1. FeMn2PtNi4 (space group Pmmm): HSE (remark: not the ground state; doubtful: it relaxed to a cell whose proportions differ from the given one's by over 8%) cell volume V 102.1 Å³, number of atoms in the cell 8
2. ordered Ba0.5Sr0.5Ca2PBi (space group I4mm): GGA-PBEsol cell volume V 710.0 Å³, number of atoms in the cell 20
3. Zn5HgSe6 (space group P1): Stillinger-Weber (force field) (remark: doubtful: it relaxed to a cell whose proportions differ from the given one's by over 8%) cell volume V (12 atoms) 267.7 Å³
4. Hf3TaC4 (space group Cmmm): SOGGA cell volume V (Z = 2) 188.4 Å³, volume per atom 11.77 Å³
5. Ni7Ag (space group Fm-3m): r²SCAN cell volume V 363.9 Å³, number of atoms in the cell 32, volume per atom 11.37 Å³
6. SrHgS2 (space group R-3m): r²SCAN+rVV10 cell volume V (hexagonal axes) 397.9 Å³, number of formula units Z 3
7. KMg2Cd2Sb3 (space group R-3m): r²SCAN cell volume V (hexagonal axes) 737.2 Å³, number of atoms in the cell 24
8. C10H2Cl2O2S2 (space group C2/c): r²SCAN+D3(BJ) cell volume V 2004 Å³, number of formula units Z 8, volume per atom 13.91 Å³
9. Ba2MgSeO6 (space group Fm-3m): r²SCAN cell volume V 505.6 Å³, number of atoms in the cell 40
10. Ni2Cu4SnBi7 (space group Pm): MACE-MPA-0 (machine-learned potential) cell volume V (14 atoms) 318.6 Å³
11. K2AgInF6 (space group Fm-3m): MACE-MPA-0+D3(BJ) (machine-learned potential) cell volume V 724.1 Å³, number of atoms in the cell 40
12. LuBi3O4Se2 (space group Cm): r²SCAN+rVV10 cell volume V 379.0 Å³, number of atoms in the cell 20